First-principles data

DFT-PBEsol predicts that the Ti-Cr-Co compound Ti2CrCo [P4/mmm, #123] has a volume of the conventional unit cell (Z = 1) of 51.79 Å³. vdW-DF2 predicts that the Sc-Zr compound ScZr2 [I4/mmm, #139] has a volume of the conventional unit cell of 146.6 Å³ and a number of formula units Z of 2. SevenNet-l3i5 (machine-learned potential) predicts that TaVTe2 [R-3m] (remark: doubtful: it relaxed to a cell whose proportions differ from the given one's by over 8%) has a volume of the conventional unit cell (hexagonal axes) of 271.1 Å³ and a number of formula units Z of 3. DFT (r2SCAN) gives the Sm-Rh-In compound SmRhIn2 [Cmcm, #63] a volume of the conventional unit cell of 354.6 Å³, a number of atoms in the cell of 16 and a volume per atom of 22.16 Å³. DFT (LDA) predicts that NaAsSe2 [R-3m, #166] has a volume of the conventional unit cell (hexagonal axes, 12 atoms) of 262.9 Å³. Vashishta (force field) gives coesite (SiO2) a volume of the conventional unit cell (48 atoms) of 566.6 Å³. DFT (r2SCAN) predicts that Sc2Se2S [C2/m] has a volume of the conventional unit cell of 463.2 Å³ and a number of formula units Z of 4. CHGNet 0.3.0 (machine-learned potential) predicts that the vanadium titanium molybdenum oxide V2TiMoO8 [Immm, #71] has a volume of the conventional unit cell of 259.9 Å³ and a number of formula units Z of 2.